Simulation summary

We ran r2SCAN on rhombohedral Ta<sub>2</sub>MnFe<sub>3</sub> [R-3m] and found that its g(E<sub>F</sub>) is 0.73 per eV per atom.
When orthorhombic Sr<sub>3</sub>Zn<sub>4</sub>Ga<sub>4</sub> [Immm] is calculated with r2SCAN, the g(E<sub>F</sub>) is 0.45 per eV per atom.
We ran r2SCAN on tetragonal Sc<sub>5</sub>Co<sub>2</sub>Rh [I4/mcm] and found that its g(E<sub>F</sub>) is 0.70 per eV per atom.
When hexagonal CePdAl [P-62m] is calculated with r2SCAN, the g(E<sub>F</sub>) is 1.30 per eV per atom.
When monoclinic Rh<sub>3</sub>PtGa<sub>2</sub> [P2/m] is calculated with r2SCAN, the g(E<sub>F</sub>) is 0.67 per eV per atom.
When orthorhombic BaSrSb<sub>3</sub> [Pnna] is calculated with r2SCAN+rVV10, the g(E<sub>F</sub>) is 0.30 per eV per atom.
When tetragonal ScMgRu<sub>4</sub>Ga<sub>2</sub> [P4/mmm] is calculated with r2SCAN, the g(E<sub>F</sub>) is 0.97 per eV per atom.
When CaBe2Ge2-type GdIr<sub>2</sub>Si<sub>2</sub> is calculated with r2SCAN, the g(E<sub>F</sub>) is 0.41 per eV per atom.
When YScRuRh [F-43m] is calculated with r2SCAN, the g(E<sub>F</sub>) is 0.46 per eV per atom.
When Zr4NiCu [Cmmm] is calculated with r2SCAN, the g(E<sub>F</sub>) is 0.56 per eV per atom.
When tetragonal La<sub>2</sub>MgRh<sub>4</sub>Si<sub>3</sub> [P-4m2] is calculated with r2SCAN, the g(E<sub>F</sub>) is 0.71 per eV per atom.
When triclinic Ni<sub>7</sub>Ir<sub>2</sub>Cu<sub>2</sub> [P-1] is calculated with r2SCAN, the g(E<sub>F</sub>) is 0.92 per eV per atom.